compound; space group; theory; reaction energy for O2 evolution [eV per molecule]; mass loss as O2 in the first decomposition step [%]
Sr2OsO5; C2/m, monoclinic; r²SCAN; 3.84; 3.6
LaAgO3; Pbcm; r²SCAN; 0.68; 1.8